Calculated properties

r²SCAN with spin–orbit coupling predicts that tetragonal NaMgSb (P4/nmm, No. 129) has a S (undoped, τ ∝ 1/DOS, 900 K) of -208 uV/K.
r²SCAN+rVV10 gives orthorhombic Cu₃AsTe₄ (Pmn2₁, No. 31) a number of 3d electrons per copper atom in filled states of 9.8, an occupied Cu 3d band center relative to the Fermi level of -2.79 eV, a number of 4s electrons per arsenic atom in filled states of 1.8, an occupied As 4s band center relative to the Fermi level of -12.01 eV, a number of 4p electrons per arsenic atom in filled states of 3.1 and an occupied As 4p band center relative to the Fermi level of -4.67 eV.